First-principles data

With r2SCAN, we obtain for a (1 2 0) slab of CuSeO<sub>4</sub> (space group P2<sub>1</sub>/m) (top layer O, then O) a site-projected magnetic moment of the outermost Cu atoms of 0.66 Bohr magnetons.
Calculations on Ca2ZrVO6 (space group P21/c) with r²SCAN+U yield a formation energy per atom of -3.29 eV atom⁻¹.
Calculations on CaSbTe2F (space group P4/nmm) with r²SCAN+rVV10 yield a 5s-projected electron count per Sb site in the occupied bands of 1.9, a normalized first moment of the occupied Sb 5s projected density of states about E<sub>F</sub> of -9.38 eV, a 5p-projected electron count per Sb site in the occupied bands of 2.7, a normalized first moment of the occupied Sb 5p projected density of states about E<sub>F</sub> of -3.96 eV, a 5s-projected electron count per Te site in the occupied bands of 1.8 and a normalized first moment of the occupied Te 5s projected density of states about E<sub>F</sub> of -11.14 eV.
Calculations on Cu (111) deposited on CdF<sub>2</sub> (111) with r²SCAN+rVV10 with HSE06 band edges (remark: this method failed a lab check: a barrier's change between two metals on one substrate) yield an E<sub>c</sub> − E<sub>F</sub> at the interface of 0.562 eV and an E<sub>F</sub> − E<sub>v</sub> at the interface of 4.66 eV.